orthorhombic F1 Mo2 O3 (space group Cmcm) was studied in r2SCAN+U, where its elastic constant (C44) equals 64.1 GPa, its elastic constant (C55) equals 81.5 GPa and its elastic constant (C66) equals 19.2 GPa.
Within r2SCAN+rVV10, orthorhombic Hg1 In4 Te3 (space group Pmn2₁) is found to have an elastic constant (C11) of 42.7 GPa, an elastic constant (C12) of 25.9 GPa, an elastic constant (C13) of 24.8 GPa, an elastic constant (C22) of 36.0 GPa, an elastic constant (C23) of 25.9 GPa and an elastic constant (C33) of 46.4 GPa.
Within r2SCAN+U, monoclinic Ag5 Cr2 F12 (space group C2/m) is found to have an elastic constant (C44) of 7.2 GPa, an elastic constant (C55) of 8.9 GPa, an elastic constant (C66) of 15.0 GPa, an elastic constant (C15) of 11.5 GPa, an elastic constant (C25) of 3.4 GPa and an elastic constant (C35) of -3.0 GPa.
paramelaconite (Cu₄O₃) was studied in r2SCAN, where its elastic constant (C11) equals 196 GPa, its elastic constant (C12) equals 68.4 GPa, its elastic constant (C13) equals 131 GPa, its elastic constant (C33) equals 272 GPa, its elastic constant (C44) equals 13.4 GPa and its elastic constant (C66) equals 8.9 GPa.
monoclinic Ag1 S5 Y6 (space group C2/m) was studied in r2SCAN, where its elastic constant (C46) equals 22.9 GPa.
Within r2SCAN, orthorhombic Ga1 Mg2 Zn1 (space group Amm2) is found to have an elastic constant (C44) of 24.2 GPa, an elastic constant (C55) of 53.9 GPa and an elastic constant (C66) of 32.9 GPa.
Zn3TeSe2 (space group Cc) was studied in r2SCAN+rVV10 and r2SCAN, where its elastic constant (C46) equals -10.1 GPa.
triclinic Cu3 F6 Ni1 (space group P1̄) was studied in r2SCAN+U, where its elastic constant (C11) equals 39.0 GPa, its elastic constant (C12) equals 42.0 GPa, its elastic constant (C13) equals 39.9 GPa, its elastic constant (C22) equals 90.3 GPa, its elastic constant (C23) equals 58.0 GPa and its elastic constant (C33) equals 121 GPa.
Within r2SCAN+rVV10, triclinic C₂₄H₂₄O₂S₆ (space group P1̄) is found to have an elastic constant (C45) of 3.6 GPa, an elastic constant (C46) of -0.6 GPa and an elastic constant (C56) of 0.9 GPa.
monoclinic Al3 Au2 Ca2 (space group C2/m) was studied in r2SCAN, where its elastic constant (C11) equals 92.6 GPa, its elastic constant (C12) equals 52.0 GPa, its elastic constant (C13) equals 31.2 GPa, its elastic constant (C22) equals 145 GPa, its elastic constant (C23) equals 65.2 GPa and its elastic constant (C33) equals 123 GPa.
Within r2SCAN, orthorhombic Ge2 Ir1 Pt1 (space group Pmc2₁) is found to have an elastic constant (C44) of 91.2 GPa, an elastic constant (C55) of 79.9 GPa and an elastic constant (C66) of 83.3 GPa.
triclinic Ag1 B2 O16 S4 (space group P1̄) was studied in r2SCAN, where its elastic constant (C24) equals -18.6 GPa, its elastic constant (C25) equals 7.2 GPa, its elastic constant (C26) equals -6.2 GPa, its elastic constant (C34) equals -10.0 GPa, its elastic constant (C35) equals 7.8 GPa and its elastic constant (C36) equals -4.5 GPa.